DFT results

1. F6Hg3PuTe2 (space group C2/m): r2SCAN+rVV10 hole effective mass at 5° from the c axis 0.37 m₀, mh* (∥ b) 2.1 m₀, effective mass of holes at 5° to the bc-plane normal 5.8 m₀
2. ordered Ta0.375Nb0.625 (space group P4/mmm): DFT (r2SCAN) bulk modulus K 184 GPa
3. BiInSr4 (space group Pmmn): DFT (r2SCAN) zz component of the In electric-field-gradient tensor in its principal axis system 2.53 ×10²¹ V/m², quadrupole asymmetry parameter for indium 0.32, modulus of the indium nuclear quadrupole coupling e²Qq/h 47.2 MHz, In NQR frequency ν_NQR (highest line) 7.80 MHz, zz component of the Bi electric-field-gradient tensor in its principal axis system 10.3 ×10²¹ V/m², quadrupole asymmetry parameter for bismuth 0.30
4. YSc2Au (space group Immm): DFT (r2SCAN) ⟨V_Bader⟩(Y) 18.9 Å^3, ⟨V_Bader⟩(Sc) 18.0 Å^3, ⟨V_Bader⟩(Au) 36.4 Å^3
5. ordered GeSe0.25S0.75 (space group Pm): DFT (r2SCAN) (remark: signs depend on the cell's orientation) d12 (SHG) 81.3 pm/V, d11 (SHG) -23.2 pm/V, d31 (SHG) 15.2 pm/V, d33 (SHG) 8.69 pm/V, d13 (SHG) -6.08 pm/V, d32 (SHG) 5.66 pm/V
6. ordered Ta1.5Nb1.5Te (space group R-3), 2/2 SL: DFT (PBEsol) DOS within ~0.4 eV of EF 0.527 states/eV per atom
7. AlGeTe3 (space group Cmc2_1): r2SCAN+rVV10 unscreened plasma frequency 2.10 eV, Fermi velocity vF (rms) 3.20 ×10⁵ m/s, figure of merit ρ0λ 40.1 ×10⁻¹⁶ Ω m², ħω_p,min 1.48 eV, max. plasma freq. 2.60 eV, resistivity–mean free path product along the best axis 26.3 ×10⁻¹⁶ Ω m²
8. BaLaMgNbO6 (space group F-43m): hybrid DFT (HSE06) theoretical bandgap 4.77 eV
9. CrMnNi4Sn2 (space group R-3m): DFT (r2SCAN) interband imaginary permittivity ε″ at 0.5 eV 56, interband imaginary permittivity ε″ at 0.75 eV 26, interband imaginary permittivity ε″ at 1 eV 17, interband imaginary permittivity ε″ at 1.25 eV 18, interband imaginary permittivity ε″ at 1.5 eV 13, interband imaginary permittivity ε″ at 2 eV 15
10. Ag2AuBa6O (space group P2_1/c): DFT (r2SCAN) formation energy per atom -0.77 eV/atom
11. H8MoN2O4 (space group C2/m): r2SCAN+rVV10 shifted to the HSE06 gap n (E ∥ b, λ = 589 nm) 1.77, refractive index at 589 nm at 11° to the c axis 1.77, RI at 589 nm (vibration direction 17° from a) 1.79
12. BaNi4As3 (space group P4/mmm): DFT (r2SCAN) Ba 5d contribution to N(EF) in states per eV per Ba atom 0.25, Ni 3d contribution to N(EF) in states per eV per Ni atom 0.74, As 4s contribution to N(EF) in states per eV per As atom 0.028, As 4p contribution to N(EF) in states per eV per As atom 0.43
13. Cu2Se3Si (space group Imm2): DFT (PBEsol) formation energy per atom -0.27 eV/atom
14. Al4W (space group I4/m): hybrid DFT (HSE06) (remark: doubtful: the cell is unstable against strain in DFT) C11 123.3 GPa, C12 196.7 GPa, C13 93.30 GPa, C33 229.6 GPa, C44 44.40 GPa
15. FeC6H2O4N2·2H2O (space group P-1): r2SCAN+rVV10 specific heat cv at 298 K 0.931 J/g·K
16. Ca2Ga2O5 (space group Pbcm): AMSET (on r2SCAN's bands) μe in the photodiode 113.2 cm²/(V s), μp in the photodiode 15.9 cm²/(V s)